DFT results

[DFT-PBEsol] ZrCoCu4 (F-43m): net magnetic moment μ = 0.08 μB per atom
[r²SCAN+rVV10] P4/mcc NbTe4(110) on P63/mmc Ti2InN(10-10): work of separation (WoS) = 0.89 J/m^2, minimum atom–atom distance between film and substrate = 2.73 angstrom, contact potential = 0.36 eV
[DFT-r2SCAN] TaAlSi (Fdd2): calculated Eg = 0.00 eV
[r²SCAN+rVV10] Pnma YScO3(100) on R-3c LaAlO3(10-14): work of separation (WoS) = 3.26 J/m^2, minimum atom–atom distance between film and substrate = 1.93 angstrom, interfacial dipole energy = -0.369 eV
[OFR2] In2CuSb (Amm2) (remark: doubtful: it includes the strain energy of another functional's geometry): E_f = 0.04 eV atom⁻¹
[r²SCAN+rVV10] Cs3AgCa2Cl9 (P-3m1): ρλ product along the least favorable axis = 580 ×10⁻¹⁶ Ω m², charge-current spin polarization Pj = -100 %
[DFT-r2SCAN] La2CuGe6 (Amm2): density of states at the Fermi level = 0.27 per eV per atom
[DFT-r2SCAN] Y7Ni2S2 (Imm2): Y 4d orbital occupancy per atom = 2.1, centre of gravity of the occupied Y 4d states with respect to the Fermi energy = -1.77 eV, Ni 3d orbital occupancy per atom = 8.8, centre of gravity of the occupied Ni 3d states with respect to the Fermi energy = -2.03 eV, S 3p orbital occupancy per atom = 4.7, centre of gravity of the occupied S 3p states with respect to the Fermi energy = -4.91 eV